| compound | space group | system | method | remark | result |
|---|---|---|---|---|---|
| CaZr2Zn6 | P6/mmm | - | DFT (r2SCAN) | - | ρλ along the worst axis 34.2 ×10⁻¹⁶ Ω m² |
| orthorhombic SiC6N4H8F6 | #65 | - | r²SCAN+rVV10 shifted to the HSE06 gap | - | a-axis refractive index at 589 nm 1.45; refractive index n along [010] at λ = 589 nm 1.80; refractive index n in the crystallographic c direction at λ = 589 nm 1.72 |
| cubic SrVF6 | #225 | - | PET-OMat-S (machine-learned potential) | - | B0 49 GPa |
| monoclinic Ca2ZrSi4O12 | #11 | - | DFT (r2SCAN) | - | energy separation between the two highest valence bands 0.00 eV |
| hexagonal CdSe(0001)A covered by hexagonal BN(0001) | - | - | r²SCAN+rVV10 with HSE06 band edges | - | valence band offset ΔEv (positive if lower in CdSe) -0.560 eV; conduction band offset ΔEc (positive if lower in CdSe) 3.50 eV |
| Nb2V3Fe | R-3m | -1.5% biaxial strain in the (0001) plane | DFT (PBEsol) | - | min. optical phonon freq. at Γ (imag. as negative) 157.9 1/cm |
| monoclinic RbLiNpBr5 | #15 | - | r²SCAN+U | - | principal EFG component Vzz at the Rb site 4.08 ×10²¹ V/m²; η of the EFG at Rb 0.26; absolute value of eQV_zz/h at the rubidium nucleus 13.2 MHz; highest nuclear quadrupole resonance frequency of rubidium 6.65 MHz; principal EFG component Vzz at the Li site 0.026 ×10²¹ V/m²; η of the EFG at Li 0.71 |
| Ba2Zn2As2O | C2/m | at 300 K | DFT (r2SCAN) | - | frequency below which phonons contribute 50% of κL in 100 nm grains 54 1/cm; frequency below which phonons contribute 90% of κL in 100 nm grains 117 1/cm |
| orthorhombic Y4Mg2C | #65 | - | DFT (r2SCAN) | - | volume 25.8 Å³/atom |
| Li(CF4)3(PF6) | P-1 | - | r²SCAN+rVV10 | - | volume 12.0 Å³/atom |
| AgCd2AlS4 | I-42m | - | DFT (r2SCAN) | - | principal EFG component Vzz at the Ag site 6.38 ×10²¹ V/m²; η of the EFG at Ag 0.00; principal EFG component Vzz at the Cd site -0.27 ×10²¹ V/m²; η of the EFG at Cd 0.00; principal EFG component Vzz at the Al site 0.047 ×10²¹ V/m²; η of the EFG at Al 0.00 |
| tetragonal Sr2As | #139 | neutral vacant Sr site (9-fold site), simulation box of 30 atoms | r²SCAN+D3(BJ) | doubtful: the moment doesn't fit the electron count, so bands are partly filled on this k-mesh | net spin magnetization integrated over the cell 1.111 Bohr magnetons; highest spin magnetic moment among all atomic sites 0.047 Bohr magnetons |
| orthorhombic Sc4NbP5 | #71 | - | SevenNet-l3i5 (machine-learned potential) | - | min. optical phonon freq. at Γ (imag. as negative) 54.73 1/cm |
| triclinic C13H11ClN2O2 | #2 | - | r²SCAN+rVV10 | - | formation energy relative to the convex hull 335 meV atom⁻¹; cohesive energy Ec 5.00 eV per atom; density ρ 1.50 g/cc |
| monoclinic RuPSe | #14 | Br substituting for Se | hybrid DFT (HSE06) | - | E(0/+1) - E_VBM 0.35 eV; donor ionization energy (0/+1) 0.47 eV; acceptor ionization energy (-1/0) 0.60 eV; E_CBM - E(-1/0) 0.22 eV |
| cubic Pr3Sn | #221 | - | SevenNet-0 (machine-learned potential) | - | ΔEf -0.46 eV per atom |
| trigonal Sr2TeI2 | #164 | - | r²SCAN+D3(BJ) | - | ΔEf -2.15 eV per atom |
| rock-salt ytterbium arsenide | - | - | DFT (r2SCAN) | - | n(Yb 5d) per atom summed over filled states 1.9; n(Yb 4f) per atom summed over filled states 13.4; Yb 4f-band center vs. EF (occupied states) -0.86 eV; n(As 4s) per atom summed over filled states 1.4; As 4s-band center vs. EF (occupied states) -9.76 eV; n(As 4p) per atom summed over filled states 3.7 |
| trigonal NaTlPuF6 | #163 | - | DFT (r2SCAN) | - | magnitude of the spin contribution to the plutonium magnetic moment in the presence of SOC 3.36 Bohr magnetons; total ms (with SOC) 3.86 μB per formula unit |
| hedenbergite (CaFeSi2O6) | - | Si 2p photoelectron line, reference: silicon, in space group 227 | DFT (r2SCAN) | - | core-electron binding energy (CEBE) measured from the VB top 103.51 eV; core-level binding energy shift 4.72 eV; initial-state core-level shift 2.64 eV; relaxation contribution to the binding energy shift 2.07 eV |
| cubic AuAlCr4S8 | #216 | - | hybrid DFT (HSE06) | - | calculated VBM–CBM gap 2.05 eV |
| tetragonal La2Pd4Sb3As | #115 | - | DFT (r2SCAN) | - | mean imaginary dielectric constant ε₂ due to interband transitions at wavelengths of 800 to 2500 nm 32 |
| tetragonal Hf3Te2 | #139 | - | r²SCAN+rVV10 | - | D(EF) with spin-orbit interaction 0.38 per eV per atom |
| orthorhombic RuGa2 | #70 | Si substituting for Ga, growth conditions giving the lowest defect formation energy | r²SCAN with HSE06 band edges | - | defect formation energy of the +1 charge state for EF at the valence band edge 0.20 eV; defect formation energy of the 0 charge state for EF at the valence band edge 0.77 eV |
| tetragonal RuPd | #129 | - | DFT (r2SCAN) | metallic, and in good metals electrons carry most of the heat | electronic heat conductivity λe at 300 K by the Wiedemann–Franz–Lorenz law 76 W/m-K; B/G 2.03; speed of longitudinal sound waves 5.69 km s⁻¹; shear wave velocity 3.10 km s⁻¹; mean acoustic wave velocity 3.46 km s⁻¹; characteristic Debye temperature Θ 425 K; theoretical minimum κL 1.1 W/m-K |
| orthorhombic Y2BiF11 | #72 | - | DFT (r2SCAN) | - | shortest Bi–F bond length 2.10 Å; shortest Y–F bond length 2.11 Å |
| triclinic AuV2O6 | #2 | - | hybrid DFT (HSE06) | - | high-frequency relative permittivity 5.79; optical refractive index 2.41; birefringence δ 0.650; reflectivity below the band gap 0.170; electronic polarizability volume 18.0 Å³ per formula unit |
| tetragonal V2Ru3 | #139 | - | DFT (r2SCAN) | - | Fermi-level density of states 0.74 per eV per atom |
| hexagonal Ni3In2Ge | #191 | - | SevenNet-0 (machine-learned potential) | - | elastic stiffness c44 24.22 GPa; Poisson's ratio (Voigt–Reuss–Hill average) 0.389; polycrystalline longitudinal elastic wave velocity vl 4.472 km s⁻¹; polycrystalline transverse sound velocity 1.907 km s⁻¹; Debye characteristic temperature from elastic data 252.1 K |
| cubic HfO2(111) deposited on InSb(111)A | - | - | r²SCAN+rVV10 | - | work of separation 0.37 J/m2; d_min (film–substrate) 2.81 Å |
| trigonal Al3Co4Ag | #156 | - | DFT (PBEsol) | - | net magnetization 0.66 Bohr magnetons per atom |
| MgTe | P42/mnm | - | r²SCAN+rVV10 | - | linear pressure coefficient of Eg 103 meV/GPa; calculated dE_g/d ln V -3.42 eV; calculated volume deformation potential of the minimum direct band gap -3.42 eV; bulk modulus 33.2 GPa |